Computed values

monoclinic Nb2MoAl12 in Cm was studied in PET-OMat-S (machine-learned potential), where its conventional cell volume (30 atoms) equals 502.8 Å³.
Within r2SCAN+rVV10, hexagonal Ba6PdBi2 in P-62m is found to have a cell volume V (9 atoms) of 369.3 Å³.
tetragonal CsSrSb in P4/nmm was studied in r2SCAN+rVV10, where its unit-cell volume (6 atoms) equals 283.0 Å³ and its volume per atom equals 47.17 Å³.
Within PET-OMAD-S (machine-learned potential), BiTe in P63/mmc is found to have a cell volume V of 252.7 Å³, a number of formula units Z of 4 and a volume per atom of 31.59 Å³.
tetragonal Zr2Al in I4/mcm was studied in EAM (force field), where its cell volume (12 atoms) equals 256.3 Å³.
monoclinic CdHg4S2Te3 in Cm was studied in PBEsol, where its conventional cell volume equals 614.9 Å³, its number of formula units Z equals 2 and its volume per atom equals 30.75 Å³.
Within PBEsol, orthorhombic MgSnCdZnO4 in Pmmm is found to have a unit cell volume (8 atoms) of 98.80 Å³.
tetragonal Ti2V2Pt in I4/mmm was studied in LAK, where its conventional cell volume (Z = 2) equals 153.6 Å³.
hexagonal Mg6Y6PdPtAg2Al2 in P-6 was studied in r2SCAN, where its cell volume (Z = 1) equals 412.3 Å³.
Ga2Si in C2/m was studied in PBEsol, where its unit-cell volume (Z = 2) equals 100.7 Å³.
orthorhombic Sr5Bi3O in Pnma was studied in r2SCAN+rVV10, where its unit cell volume equals 1229 Å³ and its number of formula units Z equals 4.
rhombohedral Si4C in R-3m was studied in PET-OMAD-S (machine-learned potential), where its volume of the conventional unit cell (hexagonal axes) equals 472.2 Å³ and its number of atoms in the cell equals 30.
Within PBEsol, Ag2Ir5 in I4/mmm is found to have a cell volume V of 206.4 Å³ and a number of atoms in the cell of 14.
cubic Mg3CdS4 in P-43m was studied in SCAN, where its cell volume V equals 185.4 Å³ and its number of formula units Z equals 1.
orthorhombic Na2ZnCuF6 in Amm2 was studied in SevenNet-0 (machine-learned potential), where its cell volume V equals 475.5 Å³ and its number of atoms in the cell equals 40.
Within PET-OMAD-S (machine-learned potential), TiSiN in I-4m2 is found to have a volume of the unit cell of 131.9 Å³ and a number of formula units Z of 4.